Simulation summary

At the HSE06 level, In vacancy in CdInPS (space group R3m) (remark: further charges may be stable) shows a (+/3+) defect level above the top of the valence band of 0.45 eV, a (+/3+) defect level below the bottom of the conduction band of 1.13 eV, a (2−/+) defect level above the top of the valence band of 1.40 eV, a (2−/+) defect level below the bottom of the conduction band of 0.18 eV, a (3−/2−) defect level above the top of the valence band of 1.42 eV and a (3−/2−) defect level below the bottom of the conduction band of 0.16 eV.

According to r2SCAN, a complex of substitutional Sn on the In site and a missing In atom in monoclinic ZnGaInO4 (space group P2/m, no. 10) (compositionally ordered alloy) (remark: the host may rearrange around Sn_In–v_In(+1)) has a (−/+) defect level above the top of the valence band of -0.10 eV.

According to HSE06, the H interstitial in orthorhombic RbGe3As3 (space group Pnma, no. 62) has a (−/+) defect level above the top of the valence band of 1.02 eV and a (−/+) defect level below the bottom of the conduction band of 0.20 eV.

At the r²SCAN with HSE06 band edges level, Ba vacancy in Ba2SrUO6 (space group R-3) (remark: The perfect crystal gains by a distortion that a defect or a carrier set off in another calculation, so it is probably unstable at 0 K, and these numbers are for the undistorted form) shows a (−/0) defect level above the top of the valence band of 0.82 eV, a (−/0) defect level below the bottom of the conduction band of 3.39 eV, a (2−/−) defect level above the top of the valence band of 0.92 eV and a (2−/−) defect level below the bottom of the conduction band of 3.29 eV.